crystal & space group & system & theory & remark & result \\
\hline
orthorhombic Co2 Y1 Zn3 & Imma, #74 & - & r2SCAN & - & number of 4d electrons per yttrium atom in filled states 2.5; band center ε_4d − EF of occupied Y states -2.31 eV; number of 3d electrons per cobalt atom in filled states 8.0; band center ε_3d − EF of occupied Co states -1.98 eV; number of 3d electrons per zinc atom in filled states 10; band center ε_3d − EF of occupied Zn states -7.40 eV \\
monoclinic Ca2 O6 Rh1 Sc1 & P21/c, #14 & - & r2SCAN & - & density of electronic states at εF 0.35 per eV per atom \\
orthorhombic Ir1 Ni2 Se4 & Imma, #74 & - & r2SCAN & - & number of 3d electrons per nickel atom in filled states 8.7; band center ε_3d − EF of occupied Ni states -2.21 eV; number of 5d electrons per iridium atom in filled states 7.7; band center ε_5d − EF of occupied Ir states -3.06 eV; number of 4p electrons per selenium atom in filled states 4.4; band center ε_4p − EF of occupied Se states -4.17 eV \\
orthorhombic Se1 Si2 & Cmcm, #63 & - & r²SCAN+rVV10 & - & dω_max/dP 5.1 cm-1/GPa; Grüneisen parameter of the highest-frequency mode 0.32; smallest Gruneisen parameter of phonon modes at 50 cm-1 and above -1.5; incompressibility 33 GPa \\
tetragonal Ag2 Be1 Se4 Si1 & I-4, #82 & antisite Si on the Se sublattice (Si_{Se}) & r²SCAN with HSE06 band edges & further charges may be stable & (0/−) level relative to the valence band maximum 1.31 eV; (0/−) level's depth below the conduction band minimum 1.13 eV; (−/2−) level relative to the valence band maximum 2.41 eV; (−/2−) level's depth below the conduction band minimum 0.03 eV \\
HfAlC2 & P4/mmm & - & PBEsol & - & frequency of the lowest Γ-point optical mode (negative values denote imaginary frequencies) 156.4 cm⁻¹ \\
orthorhombic In1 Ta7 & Cmmm, #65 & substitutional Hg impurity at the In site (Hg_{In}), doped with 25% mercury & r2SCAN & - & DOS near EF (about ±0.4 eV) 0.791 states/eV per atom \\
monoclinic ordered Sr0.5Ca0.5SnTe2 & P2/m, #10 & conduction-band electrons & r²SCAN + SOC & - & peak τ-scaled power factor σS²/τ at 300 K 8.6 ×10¹⁰ W/(m K² s); peak τ-scaled power factor σS²/τ at 600 K 30 ×10¹⁰ W/(m K² s); peak τ-scaled power factor σS²/τ at 900 K 57 ×10¹⁰ W/(m K² s) \\
C11H11F3N2O3S & P-1 & - & r²SCAN+rVV10 & - & E above hull 301 meV per atom; atomization energy per atom 4.77 eV atom⁻¹; ρ 1.64 g/cm³ \\
trigonal Ag7 Al2 & P-3m1, #164 & - & r2SCAN & - & average Bader volume of Ag 18.2 Å3; average Bader volume of Al 11.7 Å3 \\
HfTi3Rh4As4 & P-43m & - & PBEsol & doubtful & static relative permittivity 25.5 \\
δ-Ni2Al3 (11-20) surface & P-3m1, #164 & spin-paired calculation & r2SCAN & - & workfunction 4.80 eV \\
monoclinic chromium(III) tetraphosphate (Cr2P4O13) & P21/c, #14 & - & r²SCAN+U & - & first moment of the normalized chromium partial phonon density of states 321 cm⁻¹; first moment of the normalized phosphorus partial phonon density of states 649 cm⁻¹; first moment of the normalized oxygen partial phonon density of states 542 cm⁻¹ \\
Janus SnSeS & P3m1, #156 & substitutional N impurity at the Se site (N_{Se}), in the growth limit that most favours this defect & r²SCAN+rVV10 with HSE06 band edges & - & defect formation energy E^f for a mid-gap Fermi level 3.10 eV \\
cubic C1 Co3 Nb3 & Fd-3m, #227 & - & r²SCAN + SOC & - & orbital moment μL of Nb for spins parallel to the a axis -0.005 μ_B \\
orthorhombic gallium(II) oxide (GaO) & Imm2, #44 & +0.5% uniaxial strain parallel to [010] & r2SCAN & - & lattice parameter a 3.083 Å; cell parameter along the b axis 8.191 Å; c-axis lattice parameter 4.859 Å; ρ 4.640 g/cm³; mean distance to the closest neighbouring atom 1.891 Å; shortest O–neighbor distance in the first coordination shell 1.891 Å \\